Compound & Symmetry & Functional & Result \\
\hline
Ti2TaPt5 & Ibam & r²SCAN & plasma frequency ω$_{p}$ 2.40 eV; root mean square (RMS) electron velocity on the Fermi surface 2.96 ×10⁵ m/s; ρλ 27.7 ×10⁻¹⁶ Ω m²; minimum unscreened plasma frequency 2.05 eV; maximum plasma energy ħω_p 2.74 eV; ρλ along the most favorable axis 21.0 ×10⁻¹⁶ Ω m² \\
YMgZn5 & Pnma & r²SCAN & plasma frequency ω$_{p}$ 3.52 eV; root mean square (RMS) electron velocity on the Fermi surface 4.88 ×10⁵ m/s; ρλ 20.8 ×10⁻¹⁶ Ω m²; minimum unscreened plasma frequency 3.24 eV; maximum plasma energy ħω_p 3.88 eV; ρλ along the most favorable axis 17.8 ×10⁻¹⁶ Ω m² \\
Be22 Re1 & Fd$\bar{3}$m & r²SCAN & plasma frequency ω$_{p}$ 3.73 eV; root mean square (RMS) electron velocity on the Fermi surface 5.08 ×10⁵ m/s; ρλ 20.1 ×10⁻¹⁶ Ω m² \\
Ag1 Cu6 La4 S10 & P$\bar{1}$ & r²SCAN & plasma frequency ω$_{p}$ 1.05 eV; root mean square (RMS) electron velocity on the Fermi surface 1.33 ×10⁵ m/s; ρλ 63.6 ×10⁻¹⁶ Ω m²; minimum unscreened plasma frequency 0.89 eV; maximum plasma energy ħω_p 1.22 eV; ρλ along the most favorable axis 47.9 ×10⁻¹⁶ Ω m² \\
Y5Ir2Sb & I4/mcm & r²SCAN & plasma frequency ω$_{p}$ 2.29 eV; root mean square (RMS) electron velocity on the Fermi surface 2.48 ×10⁵ m/s; ρλ 25.0 ×10⁻¹⁶ Ω m²; minimum unscreened plasma frequency 2.21 eV; maximum plasma energy ħω_p 2.32 eV; ρλ along the most favorable axis 24.6 ×10⁻¹⁶ Ω m² \\
As3 Pt4 Sr2 Zn1 & P$\bar{4}$m2 & r²SCAN & plasma frequency ω$_{p}$ 4.09 eV; root mean square (RMS) electron velocity on the Fermi surface 5.52 ×10⁵ m/s; ρλ 17.1 ×10⁻¹⁶ Ω m²; minimum unscreened plasma frequency 3.32 eV; maximum plasma energy ħω_p 4.43 eV; ρλ along the most favorable axis 14.1 ×10⁻¹⁶ Ω m² \\
FeRh5 & Cmmm & r²SCAN & plasma frequency ω$_{p}$ 4.13 eV; root mean square (RMS) electron velocity on the Fermi surface 2.97 ×10⁵ m/s; ρλ 9.59 ×10⁻¹⁶ Ω m²; minimum unscreened plasma frequency 3.77 eV; maximum plasma energy ħω_p 4.50 eV; ρλ along the most favorable axis 8.23 ×10⁻¹⁶ Ω m² \\
Ba6 I3 Po2 Sb1 & C2/m & r2SCAN+rVV10 & plasma frequency ω$_{p}$ 2.98 eV; root mean square (RMS) electron velocity on the Fermi surface 6.29 ×10⁵ m/s; ρλ 35.6 ×10⁻¹⁶ Ω m²; minimum unscreened plasma frequency 2.87 eV; maximum plasma energy ħω_p 3.06 eV; ρλ along the most favorable axis 33.9 ×10⁻¹⁶ Ω m² \\
Au4 Y1 Zr1 & P4/mmm & r²SCAN & plasma frequency ω$_{p}$ 3.70 eV; root mean square (RMS) electron velocity on the Fermi surface 5.80 ×10⁵ m/s; ρλ 21.4 ×10⁻¹⁶ Ω m²; minimum unscreened plasma frequency 2.46 eV; maximum plasma energy ħω_p 4.19 eV; ρλ along the most favorable axis 16.5 ×10⁻¹⁶ Ω m² \\
Ga2 La1 Mg1 Pt2 & P$\bar{3}$m1 & r²SCAN & plasma frequency ω$_{p}$ 5.10 eV; root mean square (RMS) electron velocity on the Fermi surface 5.87 ×10⁵ m/s; ρλ 12.3 ×10⁻¹⁶ Ω m²; minimum unscreened plasma frequency 3.04 eV; maximum plasma energy ħω_p 5.86 eV; ρλ along the most favorable axis 9.78 ×10⁻¹⁶ Ω m² \\
In3 Sr2 & Fdd2 & r²SCAN & plasma frequency ω$_{p}$ 2.71 eV; root mean square (RMS) electron velocity on the Fermi surface 4.50 ×10⁵ m/s; ρλ 32.8 ×10⁻¹⁶ Ω m²; minimum unscreened plasma frequency 2.31 eV; maximum plasma energy ħω_p 3.21 eV; ρλ along the most favorable axis 26.2 ×10⁻¹⁶ Ω m² \\
Fe1 La1 Sn2 & P$\bar{1}$ & r²SCAN & plasma frequency ω$_{p}$ 2.02 eV; root mean square (RMS) electron velocity on the Fermi surface 3.26 ×10⁵ m/s; ρλ 42.5 ×10⁻¹⁶ Ω m²; minimum unscreened plasma frequency 1.66 eV; maximum plasma energy ħω_p 2.52 eV; ρλ along the most favorable axis 28.3 ×10⁻¹⁶ Ω m² \\
Hf6 Pd1 Se2 & P$\bar{6}$2m & r²SCAN & plasma frequency ω$_{p}$ 3.01 eV; root mean square (RMS) electron velocity on the Fermi surface 3.84 ×10⁵ m/s; ρλ 22.1 ×10⁻¹⁶ Ω m²; minimum unscreened plasma frequency 1.16 eV; maximum plasma energy ħω_p 4.95 eV; ρλ along the most favorable axis 8.25 ×10⁻¹⁶ Ω m² \\
B2 Ru5 V2 Zr1 & P4/mbm & r²SCAN & plasma frequency ω$_{p}$ 2.42 eV; root mean square (RMS) electron velocity on the Fermi surface 3.46 ×10⁵ m/s; ρλ 30.1 ×10⁻¹⁶ Ω m²; minimum unscreened plasma frequency 1.38 eV; maximum plasma energy ħω_p 3.71 eV; ρλ along the most favorable axis 13.1 ×10⁻¹⁶ Ω m² \\
Au1 Ca8 Mg2 & C2/m & r²SCAN & plasma frequency ω$_{p}$ 3.04 eV; root mean square (RMS) electron velocity on the Fermi surface 3.40 ×10⁵ m/s; ρλ 20.3 ×10⁻¹⁶ Ω m²; minimum unscreened plasma frequency 2.95 eV; maximum plasma energy ħω_p 3.17 eV; ρλ along the most favorable axis 19.3 ×10⁻¹⁶ Ω m² \\
Co4 Ni1 Rh1 & P$\bar{1}$ & r²SCAN & plasma frequency ω$_{p}$ 5.11 eV; root mean square (RMS) electron velocity on the Fermi surface 3.55 ×10⁵ m/s; ρλ 9.31 ×10⁻¹⁶ Ω m²; minimum unscreened plasma frequency 4.65 eV; maximum plasma energy ħω_p 5.48 eV; ρλ along the most favorable axis 8.34 ×10⁻¹⁶ Ω m² \\
Mn9 Mo2 Sc1 & C2 & r²SCAN & plasma frequency ω$_{p}$ 1.47 eV; root mean square (RMS) electron velocity on the Fermi surface 1.36 ×10⁵ m/s; ρλ 33.8 ×10⁻¹⁶ Ω m²; minimum unscreened plasma frequency 0.89 eV; maximum plasma energy ħω_p 2.06 eV; ρλ along the most favorable axis 18.1 ×10⁻¹⁶ Ω m² \\
Fe1 Ga2 Rh4 Sc1 & P4/mmm & r²SCAN & plasma frequency ω$_{p}$ 1.81 eV; root mean square (RMS) electron velocity on the Fermi surface 2.97 ×10⁵ m/s; ρλ 49.0 ×10⁻¹⁶ Ω m²; minimum unscreened plasma frequency 1.58 eV; maximum plasma energy ħω_p 1.92 eV; ρλ along the most favorable axis 42.5 ×10⁻¹⁶ Ω m² \\
BaY4Ag5 & P4/mmm & r²SCAN & plasma frequency ω$_{p}$ 4.03 eV; root mean square (RMS) electron velocity on the Fermi surface 4.70 ×10⁵ m/s; ρλ 15.1 ×10⁻¹⁶ Ω m²; minimum unscreened plasma frequency 2.65 eV; maximum plasma energy ħω_p 4.56 eV; ρλ along the most favorable axis 12.2 ×10⁻¹⁶ Ω m² \\
Al1 C1 Fe1 Y2 & P4/mmm & r²SCAN & plasma frequency ω$_{p}$ 3.17 eV; root mean square (RMS) electron velocity on the Fermi surface 3.93 ×10⁵ m/s; ρλ 21.2 ×10⁻¹⁶ Ω m²; minimum unscreened plasma frequency 2.29 eV; maximum plasma energy ħω_p 3.53 eV; ρλ along the most favorable axis 17.2 ×10⁻¹⁶ Ω m² \\
Au1 Ir1 La2 Mg4 & Amm2 & r²SCAN & plasma frequency ω$_{p}$ 2.83 eV; root mean square (RMS) electron velocity on the Fermi surface 3.74 ×10⁵ m/s; ρλ 25.3 ×10⁻¹⁶ Ω m²; minimum unscreened plasma frequency 1.75 eV; maximum plasma energy ħω_p 3.93 eV; ρλ along the most favorable axis 14.0 ×10⁻¹⁶ Ω m² \\
Pd5Pt6Al & Immm & r²SCAN & plasma frequency ω$_{p}$ 4.50 eV; root mean square (RMS) electron velocity on the Fermi surface 3.07 ×10⁵ m/s; ρλ 9.03 ×10⁻¹⁶ Ω m²; minimum unscreened plasma frequency 4.16 eV; maximum plasma energy ħω_p 4.89 eV; ρλ along the most favorable axis 7.87 ×10⁻¹⁶ Ω m² \\
Cr4 Hf2 Si5 & Ibam & r²SCAN & plasma frequency ω$_{p}$ 1.71 eV; root mean square (RMS) electron velocity on the Fermi surface 1.85 ×10⁵ m/s; ρλ 33.9 ×10⁻¹⁶ Ω m²; minimum unscreened plasma frequency 1.14 eV; maximum plasma energy ħω_p 2.41 eV; ρλ along the most favorable axis 19.6 ×10⁻¹⁶ Ω m² \\
Al1 B6 Sc2 & P6/mmm & r²SCAN & plasma frequency ω$_{p}$ 4.55 eV; root mean square (RMS) electron velocity on the Fermi surface 5.74 ×10⁵ m/s; ρλ 15.1 ×10⁻¹⁶ Ω m²; minimum unscreened plasma frequency 3.82 eV; maximum plasma energy ħω_p 5.73 eV; ρλ along the most favorable axis 9.46 ×10⁻¹⁶ Ω m² \\
B3 Ca1 W1 & P2$_{1}$/m & r²SCAN & plasma frequency ω$_{p}$ 3.50 eV; root mean square (RMS) electron velocity on the Fermi surface 4.75 ×10⁵ m/s; ρλ 20.0 ×10⁻¹⁶ Ω m²; minimum unscreened plasma frequency 2.83 eV; maximum plasma energy ħω_p 4.07 eV; ρλ along the most favorable axis 14.6 ×10⁻¹⁶ Ω m² \\
Pd1 Se1 Te1 & Pmn2$_{1}$ & r²SCAN & plasma frequency ω$_{p}$ 3.63 eV; root mean square (RMS) electron velocity on the Fermi surface 5.23 ×10⁵ m/s; ρλ 21.3 ×10⁻¹⁶ Ω m²; minimum unscreened plasma frequency 2.68 eV; maximum plasma energy ħω_p 4.05 eV; ρλ along the most favorable axis 16.9 ×10⁻¹⁶ Ω m² \\
Sc1 Y2 Zn1 & Imm2 & r²SCAN & plasma frequency ω$_{p}$ 2.29 eV; root mean square (RMS) electron velocity on the Fermi surface 2.35 ×10⁵ m/s; ρλ 24.7 ×10⁻¹⁶ Ω m²; minimum unscreened plasma frequency 1.61 eV; maximum plasma energy ħω_p 3.00 eV; ρλ along the most favorable axis 16.9 ×10⁻¹⁶ Ω m² \\
Mo1 Ru2 & P6$_{3}$/mmc & r²SCAN & plasma frequency ω$_{p}$ 3.93 eV; root mean square (RMS) electron velocity on the Fermi surface 2.84 ×10⁵ m/s; ρλ 10.0 ×10⁻¹⁶ Ω m²; minimum unscreened plasma frequency 3.68 eV; maximum plasma energy ħω_p 4.05 eV; ρλ along the most favorable axis 9.77 ×10⁻¹⁶ Ω m² \\
Co3 Pd1 Sc2 & P6$_{3}$/mmc & r²SCAN & plasma frequency ω$_{p}$ 3.03 eV; root mean square (RMS) electron velocity on the Fermi surface 3.46 ×10⁵ m/s; ρλ 21.6 ×10⁻¹⁶ Ω m²; minimum unscreened plasma frequency 2.92 eV; maximum plasma energy ħω_p 3.08 eV; ρλ along the most favorable axis 20.2 ×10⁻¹⁶ Ω m² \\
In12 Pt7 Sr2 & P$\bar{6}$ & r²SCAN & plasma frequency ω$_{p}$ 3.82 eV; root mean square (RMS) electron velocity on the Fermi surface 6.28 ×10⁵ m/s; ρλ 22.2 ×10⁻¹⁶ Ω m²; minimum unscreened plasma frequency 2.81 eV; maximum plasma energy ħω_p 5.29 eV; ρλ along the most favorable axis 12.2 ×10⁻¹⁶ Ω m² \\
Y2MgPt4Al3 & P-4m2 & r²SCAN & plasma frequency ω$_{p}$ 4.34 eV; root mean square (RMS) electron velocity on the Fermi surface 5.41 ×10⁵ m/s; ρλ 14.6 ×10⁻¹⁶ Ω m²; minimum unscreened plasma frequency 3.54 eV; maximum plasma energy ħω_p 4.69 eV; ρλ along the most favorable axis 12.1 ×10⁻¹⁶ Ω m² \\
Al1 Ca1 Pd2 & P6$_{3}$/mmc & r²SCAN & plasma frequency ω$_{p}$ 6.20 eV; root mean square (RMS) electron velocity on the Fermi surface 8.64 ×10⁵ m/s; ρλ 11.4 ×10⁻¹⁶ Ω m²; minimum unscreened plasma frequency 5.25 eV; maximum plasma energy ħω_p 6.63 eV; ρλ along the most favorable axis 10.2 ×10⁻¹⁶ Ω m² \\